{"compound": "TlHoF4", "space_group": "Cmcm", "method": "DFT (r2SCAN)", "unit-cell volume (Z = 4) [Å³]": 477.4}
{"compound": "Ni5SnO8", "space_group": "Cmmm", "method": "r2SCAN+U", "unit-cell volume (Z = 2) [Å³]": 295.1}
{"compound": "PtNi3GeSi3", "space_group": "Pm", "method": "DFT (PBEsol)", "unit-cell volume (Z = 1) [Å³]": 103.7}
{"compound": "Ir8Si", "space_group": "I4/mmm", "method": "MACE-MPA-0 (machine-learned potential)", "unit-cell volume (18 atoms) [Å³]": 256.1}
{"compound": "CdHg4Zn3Te8", "space_group": "R3m", "method": "DFT (r2SCAN)", "unit-cell volume (hexagonal axes) [Å³]": 1575, "number of formula units Z": 3}
{"compound": "Cu4Te5Se", "space_group": "Pmmn", "method": "DFT (r2SCAN)", "unit-cell volume [Å³]": 480.0, "number of formula units Z": 2, "volume per atom [Å³]": 24.00}
{"compound": "LuHI", "space_group": "R-3m", "method": "r2SCAN+D3(BJ)", "unit-cell volume (hexagonal axes, Z = 6) [Å³]": 388.6, "volume per atom [Å³]": 21.59}
{"compound": "Cs2CoClF5", "space_group": "I4mm", "method": "hybrid DFT (HSE06)", "remark": "doubtful", "unit-cell volume [Å³]": 407.1, "number of atoms in the cell": 18, "volume per atom [Å³]": 22.62}
{"compound": "CdZnGe2O6", "space_group": "P21/c", "method": "DFT (r2SCAN)", "unit-cell volume [Å³]": 484.4, "number of atoms in the cell": 40}
{"compound": "SrPt2ZnMg", "space_group": "I-4m2", "method": "r2SCAN+SOC", "unit-cell volume [Å³]": 204.2, "number of atoms in the cell": 10}
{"compound": "MnIrGa2", "space_group": "P4/mmm", "method": "DFT (PBEsol)", "unit-cell volume [Å³]": 53.48, "number of formula units Z": 1, "volume per atom [Å³]": 13.37}
{"compound": "WMn4Ir", "space_group": "F-43m", "method": "DFT (r2SCAN)", "unit-cell volume [Å³]": 303.6, "number of atoms in the cell": 24, "volume per atom [Å³]": 12.65}